DFT results

Crystal & Symmetry & Functional & Remark & Formation energy referenced to the Pm phases of BaHBr₂ and SrHBr₂ [meV per atom] \\
\hline
BaBr₄H₂Sr & #6 & HSE06 & doubtful: it includes the strain energy of another functional's geometry & -0.728 \\